Calculations on rhombohedral CoIrSi$_{4}$ in #166 with r2SCAN+SOC yield a unit cell volume (hexagonal axes) of 248.6 Å³ and a number of atoms in the cell of 18. With DFT-r2SCAN, we obtain for tetragonal Au$_{2}$PdIn in #139 a unit cell volume (8 atoms) of 140.2 Å³. With MACE-MPA-0 (machine-learned potential), we obtain for AlNbO4 in P-1 a unit cell volume (Z = 4) of 309.1 Å³. Calculations on BaZnV2O7 in P21/c with r2SCAN+U yield a unit cell volume of 626.1 Å³ and a number of formula units Z of 4. Calculations on tetragonal Hg$_{2}$Cd in #139 with DFT-PBE yield a unit cell volume of 156.1 Å³, a number of atoms in the cell of 6 and a volume per atom of 26.01 Å³. Calculations on tetragonal NbWO$_{5}$ in #107 with PET-OMAD-S (machine-learned potential) yield a unit cell volume (Z = 2) of 256.3 Å³ and a volume per atom of 18.31 Å³. Calculations on monoclinic FePt$_{2}$Mn$_{6}$ in #12 with DFT-PBEsol (remark: not the ground state; doubtful) yield a unit cell volume (18 atoms) of 213.5 Å³. With DFT-PBEsol, we obtain for rhombohedral Ac$_{49}$Ru in #166 a unit cell volume (hexagonal axes, 150 atoms) of 6176 Å³ and a volume per atom of 41.17 Å³. Calculations on orthorhombic TaSb$_{2}$ in #71 with DFT-r2SCAN yield a unit cell volume (Z = 4) of 293.6 Å³. Calculations on tetragonal Co$_{3}$B in #140 with DFT-r2SCAN yield a unit cell volume (64 atoms) of 591.4 Å³ and a volume per atom of 9.240 Å³. Calculations on zinc-blende ZnSe in F-43m with DFT-PBE yield a unit cell volume (8 atoms) of 188.2 Å³ and a volume per atom of 23.53 Å³. With r2SCAN+rVV10, we obtain for tetragonal TiPd in #123 a unit cell volume (2 atoms) of 30.28 Å³. With DFT-r2SCAN, we obtain for tetragonal Sc$_{2}$Ru$_{3}$RhAl$_{4}$ in #99 a unit cell volume of 149.0 Å³ and a number of atoms in the cell of 10. Calculations on TaMo3S6Se2 in Pm with PBE+D3(BJ) yield a unit cell volume of 218.5 Å³, a number of formula units Z of 1 and a volume per atom of 18.21 Å³. Calculations on tetragonal GeC in #115 with GFN1-xTB (tight binding) yield a unit cell volume of 105.7 Å³ and a number of formula units Z of 4. With optB88-vdW, we obtain for Hg4S3Se in I4/mmm a unit cell volume of 364.0 Å³ and a number of formula units Z of 2. Calculations on rhombohedral NbAu$_{3}$ in #166 with DFT-HSE06 (remark: doubtful: it relaxed to a cell whose proportions differ from the given one's by over 8%) yield a unit cell volume (hexagonal axes, Z = 3) of 214.9 Å³. With rigid-ion Morse (force field), we obtain for orthorhombic BaSrTi$_{2}$O$_{6}$ in #38 (remark: doubtful) a unit cell volume (20 atoms) of 249.0 Å³ and a volume per atom of 12.45 Å³. With DFT-PBEsol, we obtain for tetragonal NiO in #131 a unit cell volume of 38.32 Å³ and a number of formula units Z of 2. Calculations on trigonal Ge$_{2}$Pb$_{3}$C$_{3}$Sn$_{2}$ in #156 with rev-vdW-DF2 yield a unit cell volume (10 atoms) of 225.3 Å³ and a volume per atom of 22.53 Å³. With rev-vdW-DF2, we obtain for rhombohedral LuRhF$_{6}$ in #148 a unit cell volume (hexagonal axes, Z = 3) of 328.5 Å³. Calculations on scheelite-type BaWO$_{4}$ in #88 with vdW-DF3-opt2 yield a unit cell volume (24 atoms) of 400.1 Å³. With DFT-HSE06, we obtain for SrCdSb2O7 in Imma a unit cell volume (Z = 4) of 567.2 Å³. With r2SCAN+U, we obtain for monoclinic Tl$_{2}$CdCoF$_{6}$ in #10 a unit cell volume (Z = 1) of 155.9 Å³ and a volume per atom of 15.59 Å³. With DFT-r2SCAN, we obtain for Li4Ag in I4/m a unit cell volume of 169.2 Å³ and a number of formula units Z of 2. Calculations on rhombohedral TiWCP in #160 with PET-MAD-S 1.6 (machine-learned potential) yield a unit cell volume (hexagonal axes, Z = 3) of 152.2 Å³ and a volume per atom of 12.69 Å³. With DFT-HSE06, we obtain for tetragonal Al$_{2}$BP$_{3}$ in #119 a unit cell volume (12 atoms) of 207.3 Å³. With DFT-PBE, we obtain for hexagonal Sc$_{3}$Ti in #194 a unit cell volume of 180.4 Å³ and a number of formula units Z of 2. With rVV10, we obtain for monoclinic Ge$_{2}$PtSe$_{6}$ in #12 a unit cell volume (Z = 2) of 414.0 Å³ and a volume per atom of 23.00 Å³. With mBEEF, we obtain for PdPtCuAl in Fmmm a unit cell volume of 427.3 Å³ and a number of atoms in the cell of 32. With DFT-r2SCAN, we obtain for L12 Pd$_{3}$Ag a unit cell volume of 61.80 Å³ and a number of atoms in the cell of 4. With DFT-r2SCAN, we obtain for monoclinic Y$_{5}$Mo$_{2}$O$_{12}$ in #12 a unit cell volume (38 atoms) of 500.1 Å³.